compound & space group & method & result \\
\hline
Hf3Co2Rh & Cmmm & r2SCAN & N_5d(EF) of Hf in states/(eV·Hf atom) 0.59; N_3d(EF) of Co in states/(eV·Co atom) 0.17; N_4d(EF) of Rh in states/(eV·Rh atom) 0.28 \\
CoNi₅Ir₂ & No. 55 & r2SCAN & N_3d(EF) of Co in states/(eV·Co atom) 0.66; N_3d(EF) of Ni in states/(eV·Ni atom) 0.91; N_5d(EF) of Ir in states/(eV·Ir atom) 1.03 \\
Ta₅VRu₆ & No. 71 & r2SCAN & N_5d(EF) of Ta in states/(eV·Ta atom) 0.48; N_3d(EF) of V in states/(eV·V atom) 1.06; N_4d(EF) of Ru in states/(eV·Ru atom) 0.44 \\
Y₄Co₂InGe₄ & No. 12 & r2SCAN & N_4d(EF) of Y in states/(eV·Y atom) 0.36; N_3d(EF) of Co in states/(eV·Co atom) 0.50; N_5s(EF) of In in states/(eV·In atom) 0.006; N_5p(EF) of In in states/(eV·In atom) 0.20; N_4s(EF) of Ge in states/(eV·Ge atom) 0.010; N_4p(EF) of Ge in states/(eV·Ge atom) 0.14 \\
NiRhPt & No. 107 & r2SCAN & N_3d(EF) of Ni in states/(eV·Ni atom) 1.19; N_4d(EF) of Rh in states/(eV·Rh atom) 0.92; N_5d(EF) of Pt in states/(eV·Pt atom) 0.54 \\
Hf₂Ta₂Ru & No. 139 & r2SCAN & N_5d(EF) of Hf in states/(eV·Hf atom) 0.87; N_5d(EF) of Ta in states/(eV·Ta atom) 1.15; N_4d(EF) of Ru in states/(eV·Ru atom) 0.37 \\
Ni₂CuSi₄ & No. 166 & r2SCAN & N_3d(EF) of Ni in states/(eV·Ni atom) 0.19; N_3d(EF) of Cu in states/(eV·Cu atom) 0.11; N_3p(EF) of Si in states/(eV·Si atom) 0.22 \\
Ti₈C₄O₃ & No. 12 & r2SCAN & N_3d(EF) of Ti in states/(eV·Ti atom) 0.70; N_2p(EF) of C in states/(eV·C atom) 0.076; N_2p(EF) of O in states/(eV·O atom) 0.071 \\
ZrTi3As2 & I4mm & r2SCAN & N_4d(EF) of Zr in states/(eV·Zr atom) 0.39; N_3d(EF) of Ti in states/(eV·Ti atom) 0.81; N_4s(EF) of As in states/(eV·As atom) 0.004; N_4p(EF) of As in states/(eV·As atom) 0.048 \\
TiTaCrRh & No. 99 & r2SCAN & N_3d(EF) of Ti in states/(eV·Ti atom) 0.25; N_5d(EF) of Ta in states/(eV·Ta atom) 0.22; N_3d(EF) of Cr in states/(eV·Cr atom) 0.64; N_4d(EF) of Rh in states/(eV·Rh atom) 0.27 \\
SrFeZr₂N₄ & No. 63 & r2SCAN & N_4d(EF) of Sr in states/(eV·Sr atom) 0.085; N_3d(EF) of Fe in states/(eV·Fe atom) 0.82; N_4d(EF) of Zr in states/(eV·Zr atom) 0.40; N_2p(EF) of N in states/(eV·N atom) 0.098 \\
Y2Ti4Zn3N3 & C2/c & r2SCAN & N_4d(EF) of Y in states/(eV·Y atom) 0.46; N_3d(EF) of Ti in states/(eV·Ti atom) 0.68; N_3d(EF) of Zn in states/(eV·Zn atom) 0.012; N_2p(EF) of N in states/(eV·N atom) 0.067 \\
Y₂NS & No. 160 & r2SCAN & N_4d(EF) of Y in states/(eV·Y atom) 0.44; N_2p(EF) of N in states/(eV·N atom) 0.044; N_3p(EF) of S in states/(eV·S atom) 0.031 \\
Hf2Au3 & P4/nmm & r2SCAN & N_5d(EF) of Hf in states/(eV·Hf atom) 0.49; N_5d(EF) of Au in states/(eV·Au atom) 0.046 \\
La2Ir3AuGa4 & P-4m2 & r2SCAN & N_5d(EF) of La in states/(eV·La atom) 0.81; N_4f(EF) of La in states/(eV·La atom) 0.12; N_5d(EF) of Ir in states/(eV·Ir atom) 0.65; N_5d(EF) of Au in states/(eV·Au atom) 0.18; N_4s(EF) of Ga in states/(eV·Ga atom) 0.068; N_4p(EF) of Ga in states/(eV·Ga atom) 0.52 \\
HfNb₂Au & No. 99 & r2SCAN & N_5d(EF) of Hf in states/(eV·Hf atom) 0.78; N_4d(EF) of Nb in states/(eV·Nb atom) 0.92; N_5d(EF) of Au in states/(eV·Au atom) 0.16 \\
Sr₂AuAl₄Si₃ & No. 115 & r2SCAN & N_4d(EF) of Sr in states/(eV·Sr atom) 0.27; N_5d(EF) of Au in states/(eV·Au atom) 0.057; N_3p(EF) of Al in states/(eV·Al atom) 0.22; N_3p(EF) of Si in states/(eV·Si atom) 0.12 \\
CaPt4Tl & F-43m & r2SCAN & N_3d(EF) of Ca in states/(eV·Ca atom) 0.068; N_5d(EF) of Pt in states/(eV·Pt atom) 0.31; N_6s(EF) of Tl in states/(eV·Tl atom) 0.021; N_6p(EF) of Tl in states/(eV·Tl atom) 0.12 \\
CaPtAgGa₂ & No. 129 & r2SCAN & N_3d(EF) of Ca in states/(eV·Ca atom) 0.45; N_5d(EF) of Pt in states/(eV·Pt atom) 0.28; N_4d(EF) of Ag in states/(eV·Ag atom) 0.074; N_4s(EF) of Ga in states/(eV·Ga atom) 0.054; N_4p(EF) of Ga in states/(eV·Ga atom) 0.62 \\
Mg₂Au₄Sn & No. 12 & r2SCAN & N_5d(EF) of Au in states/(eV·Au atom) 0.060; N_5s(EF) of Sn in states/(eV·Sn atom) 0.071; N_5p(EF) of Sn in states/(eV·Sn atom) 0.41 \\
Nb₆IrPt & No. 200 & r2SCAN & N_4d(EF) of Nb in states/(eV·Nb atom) 0.94; N_5d(EF) of Ir in states/(eV·Ir atom) 0.35; N_5d(EF) of Pt in states/(eV·Pt atom) 0.59 \\
Sc₂PtSn & No. 11 & r2SCAN & N_3d(EF) of Sc in states/(eV·Sc atom) 0.26; N_5d(EF) of Pt in states/(eV·Pt atom) 0.051; N_5s(EF) of Sn in states/(eV·Sn atom) 0.005; N_5p(EF) of Sn in states/(eV·Sn atom) 0.061 \\
Ba3PdAg3 & C2/m & r2SCAN & N_5d(EF) of Ba in states/(eV·Ba atom) 0.83; N_4d(EF) of Pd in states/(eV·Pd atom) 0.13; N_4d(EF) of Ag in states/(eV·Ag atom) 0.029 \\
Fe3Ni & Immm & r2SCAN & N_3d(EF) of Fe in states/(eV·Fe atom) 0.58; N_3d(EF) of Ni in states/(eV·Ni atom) 0.96 \\